Crystal  Space group  System  Theory  Remark  Result
SrNi4Si4  P42/nmc  -  DFT-r2SCAN  -  avg. Im ε_inter for λ from 800 to 2500 nm 29
NbFe4Sn intermetallic  F-43m, cubic  -  r2SCAN + SOC  -  μ_orb of Nb (spins ∥ a) -0.022 μ_B; μ_orb of Fe (spins ∥ a) 0.048 μ_B
monoclinic aluminum orthoniobate(010)  -  AlNbO4-terminated, with AlNbO4 beneath  DFT-r2SCAN  -  out-of-plane displacement of outer aluminum atoms (positive away from the slab centre) -0.14 Å; out-of-plane displacement of outer niobium atoms (positive away from the slab centre) -0.06 Å
BaMg2N2 (barium magnesium nitride)  P-3m1, trigonal  no spin  DFT-r2SCAN  -  volumetric mass density 4.52 g/cm³; atomisation energy per atom 3.75 eV per atom
C2O2Cl4  P21/c, monoclinic  -  r2SCAN+rVV10  -  conduction-band effective mass 7.20 mₑ
Sr2NiRh3As4 (strontium nickel rhodium arsenide)  P-4m2, tetragonal  -  DFT-r2SCAN  -  imaginary dielectric function ε2 (interband only) at 3 eV 6.5; imaginary dielectric function ε2 (interband only) at 5 eV 7.0
NaSrInBr4 (sodium strontium indium bromide)  Imma, orthorhombic  -  r2SCAN+rVV10  -  conduction-band effective mass 1.40 mₑ
RhMoO4 (rhodium molybdenum oxide)  I41md, tetragonal  -  DFT-HSE06  -  largest sphere-integrated Mo moment magnitude 0.58 μ_B
Ag2GeSiSe4  Fmm2, orthorhombic  -  DFT-r2SCAN  without LO-TO splitting  highest Γ-point phonon frequency 420 1/cm
TiCoRhPt intermetallic  Pmmm, orthorhombic  -  DFT-r2SCAN  -  net magnetization 0.35 T; spin polarization P at the Fermi energy -61 %
CaCN2 (calcium carbodiimide)  R-3m, rhombohedral  p-type conduction  r2SCAN + SOC  -  Seebeck coefficient (1e+18 cm⁻³ doping, 900 K) 733 uV/K; Seebeck coefficient (1e+19 cm⁻³ doping, 900 K) 535 uV/K; Seebeck coefficient (1e+20 cm⁻³ doping, 900 K) 339 uV/K; Seebeck coefficient (1e+21 cm⁻³ doping, 900 K) 161 uV/K
Ti2RuB2 (titanium ruthenium boride)  P4/mbm, tetragonal  -  DFT-r2SCAN  -  imaginary dielectric function ε2 (interband only) at 0.5 eV 44; imaginary dielectric function ε2 (interband only) at 0.75 eV 40; imaginary dielectric function ε2 (interband only) at 1 eV 34; imaginary dielectric function ε2 (interband only) at 1.25 eV 35; imaginary dielectric function ε2 (interband only) at 1.5 eV 28; imaginary dielectric function ε2 (interband only) at 2 eV 23
MnCoRuSn intermetallic  Pmmm, orthorhombic  -  DFT-PBEsol  -  DOS within ~0.2 eV of EF 0.578 states/eV per atom; average electron speed at the Fermi level 2.076 10⁵ m/s; spin polarization ratio near the Fermi energy 75.02 %; Hill shear modulus 89.89 GPa; Hill-averaged Young's modulus 234.8 GPa; highest spin magnetic moment among all atomic sites 3.300 μ_B
LaCuSiTe4  Ama2, orthorhombic  -  r2SCAN+rVV10  -  V/N 30 Å^3/atom
AuSn2Se4 (gold tin selenide)  Cc, monoclinic  -  r2SCAN+rVV10  -  product of resistivity and electron mean free path along the least favourable axis 49.3 ×10⁻¹⁶ Ω m²
Ti2IrAl3 intermetallic  P63/mmc, hexagonal  -  r2SCAN + SOC  -  μ_orb of Ti (spins ∥ a) -0.009 μ_B
Rh4Pd2In2C  P4/mmm  -  DFT-r2SCAN  -  imaginary dielectric function ε2 (interband only) at 0.5 eV 53; imaginary dielectric function ε2 (interband only) at 0.75 eV 40; imaginary dielectric function ε2 (interband only) at 1 eV 36; imaginary dielectric function ε2 (interband only) at 1.25 eV 34; imaginary dielectric function ε2 (interband only) at 1.5 eV 38; imaginary dielectric function ε2 (interband only) at 2 eV 24
Gd6As2P3Te  C2/m, monoclinic  -  DFT-PBEsol  -  V/N 24 Å^3/atom
Ag2GaBS4  I-4  Ga vacancy  r2SCAN with HSE06 band edges  -  number of unpaired electrons per defect of charge +1 0.00; number of unpaired electrons per defect of charge 0 1; number of unpaired electrons per defect of charge -1 0.00; number of unpaired electrons per defect of charge -3 0.00
V2OF5  P1  -  r2SCAN+U  -  magnetization M 0.4 μ_B/atom
Sr2W2N5 (strontium tungsten nitride)  C2/m, monoclinic  -  DFT-r2SCAN  -  V/N 16 Å^3/atom
Rb2MnSc2Se6 (rubidium manganese scandium selenide)  C2/m, monoclinic  -  r2SCAN + SOC  -  spin-only magnetisation 0.11 T
PbUO4 (lead uranate)  Pbcm, orthorhombic  V(Pb) defect  r2SCAN with HSE06 band edges  further charges may be stable  transition level (0/+2) below Ec 2.94 eV; transition level (-2/0) above Ev 0.41 eV; transition level (-2/0) below Ec 2.73 eV
ZrSnO4 (zirconium tin oxide)  Cmmm, orthorhombic  -  DFT-r2SCAN  -  bulk modulus B 209 GPa